Calculated properties

With r2SCAN, we obtain for the sodium magnesium vanadium oxide NaMg$_4$V$_3$O$_{12}$ (No. 122) a total magnetic moment of 0.00 μB/formula unit.